Calculated properties

With r2SCAN, we obtain for Zn4TeSe2S (I-42m) a mn* parallel to the (001) plane of 0.15 mₑ and a conduction-band effective mass along c of 0.14 mₑ. With r2SCAN+rVV10, we obtain for BiInTe3 (P2_1/m) an electron mass in a direction 4° away from the perpendicular to the b–c plane of 0.13 mₑ, an electron effective mass along b of 0.26 mₑ and an electron m* at 4° relative to the c axis of 1.8 mₑ. With r2SCAN, we obtain for MoO3 (P6_3) a mn* parallel to the (001) plane of 1.3 mₑ and a conduction-band effective mass along c of 1.2 mₑ. With r2SCAN+U, we obtain for Ni3(P2O7)2 (P1) a me* at 9° from b of 12 mₑ and an electron m* at 10° relative to the c axis of 31 mₑ. Calculations on GaH2Cl3 (Cmcm) with r2SCAN+rVV10 yield a conduction-band effective mass along c of 0.54 mₑ, an a-axis electron effective mass of 0.93 mₑ and an electron effective mass along b of 5.2 mₑ. Calculations on Ba3PaV2O9 (Cm) with r2SCAN+U yield an electron effective mass along a direction 16° from the reciprocal axis c* of 5.6 mₑ, an electron effective mass along b of 7.4 mₑ and an electron effective mass at 16° from the a axis of 19 mₑ. Calculations on C16H14INO (P2_1) with r2SCAN+rVV10 yield an electron effective mass along an axis tilted 10 degrees from [10−1] of 2.5 mₑ, an electron effective mass along b of 5.6 mₑ and an electron effective mass along an axis tilted 13 degrees from [101] of 11 mₑ. Calculations on Li4Fe3AlO8 (R-3m) with r2SCAN+U yield a mn* parallel to the (001) plane of 2.0 mₑ. With r2SCAN, we obtain for CaHgP2O7 (P-1) an effective electron mass at 8° to the b* axis of 0.54 mₑ, an electron m* at 18° relative to the c axis of 0.68 mₑ and an electron effective mass at 20° from the a axis of 0.79 mₑ. With r2SCAN+rVV10, we obtain for Sr2SnS4 (P2_1/m) an electron effective mass along b of 0.42 mₑ, an electron m* at 4° relative to the c axis of 0.49 mₑ and an electron mass in a direction 4° away from the perpendicular to the b–c plane of 0.99 mₑ. Calculations on alpha-PbO2-type ZnF2 with r2SCAN yield a conduction-band effective mass along c of 0.44 mₑ, an electron effective mass along b of 0.45 mₑ and an a-axis electron effective mass of 0.46 mₑ. Calculations on Pr2Cu2O2TeSe (P4mm) with r2SCAN yield a mn* parallel to the (001) plane of 0.36 mₑ and a conduction-band effective mass along c of 0.62 mₑ.